DFT results

monoclinic Ca$_{4}$MnHgO$_{6}$ [C2/m] was studied in LDA, where its cell volume equals 303.4 Å³ and its number of formula units Z equals 2.
Within EAM (force field), orthorhombic Pt$_{3}$Cu$_{7}$ [Amm2] is found to have a cell volume of 243.4 Å³ and a number of formula units Z of 2.
orthorhombic palladium monosilicide was studied in PET-MAD-S 1.6 (machine-learned potential), where its cell volume (8 atoms) equals 117.9 Å³.
CsInI2 [C2/c] was studied in r²SCAN, where its cell volume equals 835.9 Å³ and its number of formula units Z equals 4.